Simulation summary

With r2SCAN+rVV10, we obtain for La3CBi (Pnma) an occupied Bi 6s band centre relative to E_F of -10.74 eV, a 6p orbital population per Bi atom (occupied states) of 3.7 and an occupied Bi 6p band centre relative to E_F of -2.33 eV.
With DFT (r2SCAN), we obtain for rhombohedral YScGeSe (#160) an occupied Ge 4p band centre relative to E_F of -1.50 eV, a 4p orbital population per Se atom (occupied states) of 4.7 and an occupied Se 4p band centre relative to E_F of -4.08 eV.
With DFT (r2SCAN), we obtain for monoclinic Ti2SnS4 (#12) an occupied S 3p band centre relative to E_F of -4.02 eV.
With r2SCAN+rVV10, we obtain for La5AsSe4 (I4/mmm) an occupied As 4p band centre relative to E_F of -2.65 eV, a 4p orbital population per Se atom (occupied states) of 4.4 and an occupied Se 4p band centre relative to E_F of -4.42 eV.